Computed values

crystal & symmetry & system & functional & remark & result \\
\hline
intermetallic La₂Cu & C2/m, monoclinic & - & a learned potential, harmonic, on a structure that the potential relaxed and DFT didn't & - & ratio of the lowest phonon gap's upper edge to its lower (1 if there is no gap) by a learned potential 1; zero-point energy by a learned potential 16.7 meV per atom; vibrational entropy at 298 K by a learned potential 146.4 J/(mol K) \\
HfIrGe & P-62m & - & a learned potential, harmonic, at constant volume, on a structure that the potential relaxed and DFT didn't & - & harmonic heat capacity at 298 K by a learned potential 70.8 J/(mol K) \\
MgAgAs-type NiLuSb & - & - & GGA-PBEsol & - & mean linear thermal expansion coefficient at 300 K 10.25 10⁻⁶/K; mean Grüneisen parameter at 300 K 1.650; heat capacity at constant pressure at 300 K 72.69 J/(mol K); entropy at 298.15 K 106.83 J/(mol K) \\
intermetallic K₃Ba & Fm3̄m, cubic & - & GGA-PBEsol & doubtful & mean linear thermal expansion coefficient at 300 K 48.29 10⁻⁶/K; mean Grüneisen parameter at 300 K 1.124; heat capacity at constant pressure at 300 K 107.48 J/(mol K) \\
GeSnSSe & R3m & - & PET-OMAD-S (machine-learned potential) & - & lowest optical phonon at the zone centre (negative if imaginary) 68.93 cm⁻¹; mean linear thermal expansion coefficient at 300 K 20.33 10⁻⁶/K; mean Grüneisen parameter at 300 K 1.529; heat capacity at constant pressure at 300 K 99.40 J/(mol K); entropy at 298.15 K 165.20 J/(mol K) \\
scandium niobium rhodium hydride (ScNbRhH₂) & P4/nmm, tetragonal & element: H & a learned potential, harmonic, at constant volume, on a structure that the potential relaxed and DFT didn't & - & harmonic heat capacity at 298 K by a learned potential 74.5 J/(mol K) \\
calcium neodymium oxide (CaNd₃O) & Pm3̄m, cubic & - & PET-OMat, quasi-harmonic to first order, at constant pressure, on a structure that the potential relaxed and DFT didn't & - & heat capacity at constant pressure at 300 K by a learned potential 123.0 J/(mol K) \\
thallium yttrium sulfide (TlYS₂) & R3̄m, rhombohedral & - & GGA-PBEsol & - & lowest optical phonon at the zone centre (negative if imaginary) 50.80 cm⁻¹; mean linear thermal expansion coefficient at 300 K 16.96 10⁻⁶/K; thermal expansion coefficient across the c axis at 300 K 12.54 10⁻⁶/K; thermal expansion coefficient along the c axis at 300 K 25.80 10⁻⁶/K; mean Grüneisen parameter at 300 K 1.672; heat capacity at constant pressure at 300 K 96.80 J/(mol K) \\